Computed values

- Sr3LaRhO6 in R-3c, (01-12) surface, half a plane of SrLa termination above O, from the bulk band edges: r²SCAN (remark: The ionisation energy lies outside the usual range, so it may be wrong) surface electron affinity -0.75 eV
- ordered In0.5Ga0.5Br2 in P2/c, (010) surface, 2 Br termination above In, from the bulk band edges: HSE surface electron affinity 3.51 eV
- ordered Hf0.5Ti0.5Se2 in Imma, (110) surface, 12.9 Å slab: r²SCAN surface electron affinity 5.39 eV
- IrIn2O6 in P4_2/mnm, (001) surface, 14.7 Å slab: HSE (remark: doubtful) surface electron affinity 4.79 eV
- UH8C14O6 in C2/m, (11-1) surface, H (out of H2C2) termination above O, H, C, HC2 (out of H2C2) and C, from the bulk band edges: HSE surface electron affinity 4.40 eV
- SrBiSe2F in P4/nmm, (112) surface, Se (out of SrSe) termination above Bi, half a plane of F, Se, Sr (out of SrSe) and SrSe, from the bulk band edges: HSE surface electron affinity 4.33 eV
- ZnGePAs in Cc, (010) surface, 11.8 Å film: r²SCAN surface electron affinity 4.56 eV
- ordered In1.5Al0.5O3 in R-3, (11-20) surface, half a plane of O termination above O and 2 In, from the bulk band edges: HSE surface electron affinity 3.97 eV
- Sn3GeSi2 in Cm, (010) surface, H-passivated thin film, t = 6.4 Å: r²SCAN surface electron affinity 3.25 eV
- Cs3Au2Br11 in P2_1/c, (001) surface, Br termination above Br and AuBr, from the bulk band edges: r2SCAN+rVV10 surface electron affinity 5.23 eV
- Cu2ZnSiSe2S2 in Fmm2, (113) surface, Se termination above Si, from the bulk band edges: r²SCAN surface electron affinity 3.93 eV
- Ce3BeCrS7 in P6_3, (11-20) surface, Ce termination above CeS2, 2 S, Ce and 2 S, from the bulk band edges: r²SCAN surface electron affinity 2.80 eV
- Ge(SO3)2 in P2_1/c, (001) surface, half a plane of O termination above S, O, O, Ge, O, O, S and 2 O, from the bulk band edges: HSE surface electron affinity 4.61 eV
- VFe4AlSi2 in R-3m, (0001) surface, half a plane of Fe termination above Al, from the bulk band edges: r²SCAN surface electron affinity 3.78 eV
- Zn3V2O8 in Cmce, (130) surface, ending in O (out of ZnO2) over O (out of VO), Zn, half a plane of O, V (out of VO), O, ZnO (out of ZnO2) and O, from the bulk band edges: r²SCAN surface electron affinity 5.22 eV
- Mg2HgZnSe4 in I-42m, (110) surface, Se termination above 2 Mg, from the bulk band edges: HSE surface electron affinity 4.15 eV